r²SCAN run on NpAs in Fm-3m, 237Np Mössbauer spectrum finished: Np Mössbauer shift δ (w.r.t. NpAl2) = 17 mm/s
r²SCAN+rVV10 run on Np3Rb4S8Y in R-3m, neptunium-237 Mössbauer spectra finished: Np Mössbauer shift δ (w.r.t. NpAl2) = 22 mm/s
r²SCAN run on KFeNpN3 in P-1, 237Np Mössbauer spectrum finished: Np Mössbauer shift δ (w.r.t. NpAl2) = -24 mm/s
r²SCAN run on AgNpSb2 in P4/nmm, neptunium-237 Mössbauer spectra finished: Np Mössbauer shift δ (w.r.t. NpAl2) = 26 mm/s
r²SCAN run on NpPuS3 in Pnma, neptunium-237 Mössbauer spectra finished: Np Mössbauer shift δ (w.r.t. NpAl2) = 21 mm/s
r²SCAN run on Ba3NpTi2O9 in P-3m1, 237Np Mössbauer spectrum finished: Np Mössbauer shift δ (w.r.t. NpAl2) = -13 mm/s
r²SCAN+rVV10 run on Ba2NpTe6Tl3 in C2/m, neptunium-237 Mössbauer spectra finished: Np Mössbauer shift δ (w.r.t. NpAl2) = 3 mm/s